First-principles data

Sc2NbFe9 [R-3m] was studied in r²SCAN+SOC, where its orbital moments (spins along c, Sc) equals -0.002 μB, its orbital moments (spins along c, Nb) equals -0.030 μB, its orbital moments (spins along a, Sc) equals -0.003 μB and its orbital moments (spins along a, Nb) equals -0.026 μB.
orthorhombic CrIr₃ [Pmmn] was studied in r²SCAN+SOC, where its orbital moments (spins along c, Cr) equals 0.105 μB and its orbital moments (spins along a, Cr) equals 0.066 μB.
T-phase Mg₃Mn₂Al₁₈ was studied in r²SCAN+SOC, where its orbital moments (spins along a, Mn) equals 0.007 μB.
Within r²SCAN+SOC, orthorhombic TaMnB₃ [Cmcm] is found to have an orbital moments (spins along a, Ta) of -0.003 μB and an orbital moments (spins along a, Mn) of 0.037 μB.
Within r²SCAN+SOC, orthorhombic Nb₂Co₂Ni [Immm] is found to have an orbital moments (spins along a, Nb) of -0.002 μB, an orbital moments (spins along a, Co) of 0.034 μB, an orbital moments (spins along a, Ni) of 0.019 μB, an orbital moments (spins along b, Nb) of -0.003 μB, an orbital moments (spins along b, Co) of 0.039 μB and an orbital moments (spins along b, Ni) of 0.016 μB.
tetragonal Mn₃Ni₄Al [I4/mmm] was studied in r²SCAN+SOC, where its orbital moments (spins along c, Ni) equals 0.042 μB and its orbital moments (spins along a, Ni) equals 0.035 μB.
tetragonal MnCoSb [P4/nmm] was studied in r²SCAN+SOC, where its orbital moments (spins along c, Co) equals 0.047 μB, its orbital moments (spins along c, Sb) equals 0.001 μB and its orbital moments (spins along a, Co) equals 0.037 μB.
tetragonal CrTiWO₆ [P4₂nm] was studied in r²SCAN+SOC, where its orbital moments (spins along c, Cr) equals -0.037 μB, its orbital moments (spins along c, Ti) equals 0.013 μB, its orbital moments (spins along c, W) equals -0.147 μB, its orbital moments (spins along a, Cr) equals -0.029 μB, its orbital moments (spins along a, Ti) equals -0.004 μB and its orbital moments (spins along a, W) equals -0.113 μB.
Within r²SCAN+SOC, trigonal CsYVBr₆ [P312] is found to have an orbital moments (spins along c, V) of -0.008 μB and an orbital moments (spins along [1 −1 0], V) of -0.008 μB.
Ti2RhAl3 [P63/mmc] was studied in r²SCAN+SOC, where its orbital moments (spins along c, Ti) equals -0.009 μB and its orbital moments (spins along c, Rh) equals 0.001 μB.
Within r²SCAN+SOC, Co2MnGa [P4/mmm] is found to have an orbital moments (spins along a, Co) of 0.019 μB.
tetragonal La₂MgVN [P4/mmm] was studied in r²SCAN+SOC, where its orbital moments (spins along c, V) equals -0.044 μB and its orbital moments (spins along a, V) equals -0.028 μB.